Calculated properties

1. FeBr$_2$ homobilayer: r²SCAN+rVV10 (remark: this method failed a lab check: normal stiffness) normal stiffness 44.9 GPa/nm